Calculations on Sr4Zr3O10 (strontium zirconium oxide) (space group I4/mmm) with DFT (r2SCAN) yield a splitting of the top two valence bands of 0.00 eV.
Calculations on Tl3Cd2SbO6 (space group C2/m) with DFT (r2SCAN) yield a splitting of the top two valence bands of 0.25 eV.
With DFT (r2SCAN), we obtain for Ba2O2F2 (space group C2/m) a splitting of the top two valence bands of 0.03 eV.
Calculations on SnAg2Te2Se (space group Cmc21) with r²SCAN+rVV10 yield a splitting of the top two valence bands of 0.05 eV.
Calculations on C13H23ClO (space group P21) with r²SCAN+rVV10 yield a splitting of the top two valence bands of 0.00 eV.
Calculations on Na2Ga2SeS2 (space group C2/m) with DFT (r2SCAN) yield a splitting of the top two valence bands of 0.91 eV.
Calculations on corundum-type In2O3 (space group R-3c) with DFT (r2SCAN) yield a splitting of the top two valence bands of 0.00 eV.
With r²SCAN+rVV10, we obtain for VFr2SeS2 (space group C2/m) a splitting of the top two valence bands of 1.01 eV.
Calculations on C6H12ClNO2 (space group P21) with r²SCAN+rVV10 yield a splitting of the top two valence bands of 0.00 eV.
Calculations on KCaBeBr5 (potassium calcium beryllium bromide) (space group C2/c) with r²SCAN+rVV10 yield a splitting of the top two valence bands of 0.00 eV.
Calculations on Na3Ca2PaSe6 (sodium calcium protactinium selenide) (space group C2/m) with r²SCAN+rVV10 yield a splitting of the top two valence bands of 0.05 eV.
With DFT (r2SCAN), we obtain for olivine-type TmNaGeO4 a splitting of the top two valence bands of 0.00 eV.
With DFT (r2SCAN), we obtain for RbBa2Mg2F9 (rubidium barium magnesium fluoride) (space group R3m) a splitting of the top two valence bands of 0.00 eV.
Calculations on NiLi4GeO6 (space group C2) with r²SCAN+U yield a splitting of the top two valence bands of 0.17 eV.
Calculations on BaHgF4 (space group C2/c) with DFT (r2SCAN) yield a splitting of the top two valence bands of 0.03 eV.
Calculations on cubic YOF (space group F-43m) with DFT (r2SCAN) yield a splitting of the top two valence bands of 0.00 eV.